Calculations on Ba2Ru3Zn14 (space group R-3m) with r2SCAN yield a volume of the unit cell (hexagonal axes) of 991.2 Å³ and a number of atoms in the cell of 57.

Calculations on Cs2NaTmO3 (space group C2/m, monoclinic) with r2SCAN yield a unit-cell volume of 616.0 Å³, a number of atoms in the cell of 28 and a volume per atom of 22.00 Å³.

With LDA, we obtain for InGa3P2Sb2 (space group P-4m2, tetragonal) a conventional cell volume of 198.8 Å³, a number of formula units Z of 1 and a volume per atom of 24.85 Å³.

With PBEsol, we obtain for ZnS (space group Pmmn, orthorhombic) a volume of the unit cell (12 atoms) of 251.7 Å³.

With MACE-MPA-0 (machine-learned potential), we obtain for Ba4Zr3O10 (space group I4/mmm, tetragonal) a cell volume of 555.2 Å³, a number of formula units Z of 2 and a volume per atom of 16.33 Å³.

Calculations on ScGaN2 (space group R-3m, rhombohedral) with LDA yield a cell volume (hexagonal axes) of 120.8 Å³, a number of formula units Z of 3 and a volume per atom of 10.07 Å³.

With PBE, we obtain for TiSiO4 (space group F222, orthorhombic) a cell volume of 814.0 Å³ and a number of atoms in the cell of 48.

With PET-OMAD-S (machine-learned potential), we obtain for MoPt3Cu2 (space group P4/mmm) a unit cell volume (Z = 1) of 82.65 Å³.

With r2SCAN, we obtain for Rh2CuSn (space group P4/mmm, tetragonal) a conventional cell volume (Z = 1) of 58.60 Å³.

With r2SCAN, we obtain for Sc2SeS2 (space group Immm) a cell volume V of 228.3 Å³ and a number of atoms in the cell of 10.

Calculations on Ti2Ge5C7 (space group R3m, rhombohedral) with HSE06 yield a unit cell volume (hexagonal axes, 42 atoms) of 513.7 Å³.

With MACE-MPA-0 (machine-learned potential), we obtain for LaAs2O4I (space group P4/mmm, tetragonal) a unit cell volume (8 atoms) of 129.7 Å³ and a volume per atom of 16.21 Å³.

With r2SCAN, we obtain for MgPd15In4 (space group P4/mmm, tetragonal) a cell volume V (Z = 1) of 316.6 Å³.

With PBEsol, we obtain for MnNi5Al4 (space group P4/mmm, tetragonal) a unit cell volume of 117.5 Å³ and a number of formula units Z of 1.

Calculations on Zr3AlSe (space group Cmcm, orthorhombic) with PBEsol yield a cell volume of 417.7 Å³ and a number of formula units Z of 4.

Calculations on NiPtZn2 (space group Fm-3m, cubic) with r2SCAN yield a volume of the unit cell (Z = 4) of 208.2 Å³.

With PBE, we obtain for Bi2SnO2F4 (space group Cmcm) a conventional cell volume of 610.6 Å³, a number of formula units Z of 4 and a volume per atom of 16.96 Å³.

Calculations on Sr3MoO6 (space group R-3, rhombohedral) with r2SCAN yield a volume of the conventional unit cell (hexagonal axes, Z = 6) of 955.8 Å³.

Calculations on BeAu2SiS4 (space group I-4) with r2SCAN yield a unit cell volume of 300.6 Å³, a number of formula units Z of 2 and a volume per atom of 18.79 Å³.

Calculations on Mg2NiCu3 (space group R-3m, rhombohedral) with r2SCAN yield a volume of the unit cell (hexagonal axes) of 246.7 Å³ and a number of formula units Z of 3.

With rev-vdW-DF2, we obtain for Zr2SnS2Se4 (space group Cm, monoclinic) a cell volume V (18 atoms) of 441.1 Å³.

Calculations on Rh2Au6Ga3 (space group I4/mmm, tetragonal) with r2SCAN yield a volume of the conventional unit cell of 350.0 Å³ and a number of formula units Z of 2.

Calculations on H4MnSOCl2 (space group C2, monoclinic) with PET-OMat-S+D3(BJ) (machine-learned potential) yield a cell volume V of 264.5 Å³ and a number of formula units Z of 2.

With HSE06, we obtain for Y6Ge3Se2S (space group C2/m, monoclinic) a unit cell volume (Z = 2) of 588.9 Å³.